Simulation summary

## Sr₄Ru₂CoNiSi₄ (space group I-42m, No. 121)
HSE results
cell volume (Z = 2): 574.7 Å³

## Fr₂V₃O₈ (space group P4bm, No. 100)
r2SCAN+U results
cell volume: 501.5 Å³
number of atoms in the cell: 26

## Ni4Si3 (space group Immm)
r²SCAN results
unit cell volume: 154.1 Å³
number of formula units Z: 2

## CoNiGeSi (space group Pmm2, No. 25)
PET-OMat-S (machine-learned potential) results
remark: doubtful: it relaxed to a cell whose proportions differ from the given one's by over 8%
cell volume V (4 atoms): 49.13 Å³

## MgAl₂O₄ spinel (space group Fd-3m, No. 227)
r²SCAN results
volume of the conventional unit cell: 527.1 Å³
number of atoms in the cell: 56

## Cd₂SSe (space group Cm, No. 8)
GGA-PBE results
unit cell volume: 670.1 Å³
number of formula units Z: 6

## CoAg₂Al₅ (space group P-3m1, No. 164)
GGA-PBE results
unit-cell volume (8 atoms): 125.4 Å³

## Ca₂RuAsO₆ (space group C2/m, No. 12)
GGA-PBEsol results
unit cell volume: 219.6 Å³
number of atoms in the cell: 20

## Ho₂PoS₂ (space group Immm, No. 71)
HSE06+D3 results
unit-cell volume: 290.3 Å³
number of atoms in the cell: 10
volume per atom: 29.03 Å³

## NbNi₅ (space group F-43m, No. 216)
GGA-PBEsol results
unit cell volume: 275.8 Å³
number of formula units Z: 4
volume per atom: 11.49 Å³

## Ga₂AlSb₃ (space group F222, No. 22)
r2SCAN+SOC results
volume of the unit cell (24 atoms): 563.7 Å³
volume per atom: 23.49 Å³

## zinc-blende AlP (space group F-43m, No. 216)
r²SCAN results
conventional cell volume: 163.9 Å³
number of formula units Z: 4

## Ba₂SrMnReO₈ (space group R3m, No. 160)
r²SCAN results
conventional cell volume (hexagonal axes): 618.8 Å³
number of atoms in the cell: 39

## B3 MgTe
GGA-PBEsol results
cell volume: 267.2 Å³
number of atoms in the cell: 8

## AgAlTe₂ (space group R3m, No. 160)
DFT-LDA results
cell volume V (hexagonal axes, Z = 3): 288.5 Å³

## Ta₄₈Ge₁₅Sb (space group P1, No. 1)
r²SCAN results
conventional cell volume (Z = 1): 1113 Å³
volume per atom: 17.39 Å³

## ordered AlP₀.₂₅As₀.₇₅ (space group Fmm2, No. 42)
MACE-MPA-0 (machine-learned potential) results
cell volume V (32 atoms): 725.2 Å³
volume per atom: 22.66 Å³

## Nb6NiPt (space group Pm-3)
r2SCAN+rVV10 results
unit cell volume: 133.5 Å³
number of atoms in the cell: 8
volume per atom: 16.69 Å³

## ZnIn2GeN4 (space group I-42m)
GGA-PBEsol results
unit cell volume (16 atoms): 212.3 Å³

## pachnolite (NaCaAlF₆·H₂O)
r²SCAN results
unit cell volume (Z = 8): 978.2 Å³

## L12 CrPt₃
GGA-PBEsol results
volume of the conventional unit cell (4 atoms): 57.58 Å³

## NbS (space group I41md)
optB86b-vdW results
unit-cell volume: 125.5 Å³
number of formula units Z: 4

## gamma′-Ni3Al (space group Pm-3m)
GGA-PBE results
unit cell volume (4 atoms): 45.67 Å³

## ordered Ta₀.₅Nb₀.₅Te₄ (space group P422, No. 89)
PET-MAD-S 1.6 (machine-learned potential) results
conventional cell volume (10 atoms): 303.5 Å³

## Bi₂₄ZrSb₇Se₄₈ (space group P1, No. 1)
r2SCAN+rVV10 results
cell volume (Z = 1): 2313 Å³
volume per atom: 28.91 Å³

## RaAg₂Cl₆ (space group Immm, No. 71)
HSEsol results
remark: doubtful: it relaxed to a cell whose proportions differ from the given one's by over 8%
unit-cell volume: 483.3 Å³
number of formula units Z: 2
volume per atom: 26.85 Å³

## Al₄N₃P (space group Cm, No. 8)
r2SCAN+D3(BJ) results
volume of the unit cell (Z = 2): 199.3 Å³

## Co₂Pd₂Cu₃ (space group Imm2, No. 44)
PET-OMat-S (machine-learned potential) results
cell volume V: 177.9 Å³
number of formula units Z: 2

## Nb₂GaC MAX phase (space group P6₃/mmc, No. 194)
r²SCAN results
cell volume V: 115.5 Å³
number of atoms in the cell: 8

## RbBeSb (space group P6₃/mmc, No. 194)
r²SCAN results
cell volume V (6 atoms): 179.0 Å³
volume per atom: 29.83 Å³

## Hf₆CN₂ (space group P-31m, No. 162)
GGA-PBEsol results
unit cell volume (Z = 1): 139.1 Å³

## WMo6 (space group R-3)
GGA-PBEsol results
volume of the unit cell (hexagonal axes): 323.6 Å³
number of atoms in the cell: 21